Computed values

According to DFT (r2SCAN), Sr2EuCu3O7 (space group Pmmm) has a volume of the unit cell of 163.7 Å³ and a number of formula units Z of 1. According to DFT (PBE), La2WMoN6 (space group Pmm2) has a volume of the unit cell of 139.1 Å³ and a number of formula units Z of 1. At the DFT (r2SCAN) level, Ra2IF3 (space group P-3m1) shows a cell volume V (6 atoms) of 155.0 Å³. At the SG4 level, NbWB2 (space group Pmc2_1) shows a conventional cell volume of 85.61 Å³ and a number of formula units Z of 2. At the r2SCAN+rVV10 level, NaCuS (space group Cmcm) shows a cell volume (Z = 4) of 227.2 Å³ and a volume per atom of 18.93 Å³. At the DFT (PBEsol) level, Ge3SnSi2N8 (space group R-3m) shows a conventional cell volume (hexagonal axes, 42 atoms) of 420.8 Å³. According to TM, Li2MgBr4 (space group Cmmm) has a conventional cell volume of 316.1 Å³ and a number of atoms in the cell of 14. At the hybrid DFT (HSE06) level, NaSi2N3 (space group Cmc2_1) shows a volume of the conventional unit cell (24 atoms) of 252.5 Å³ and a volume per atom of 10.52 Å³.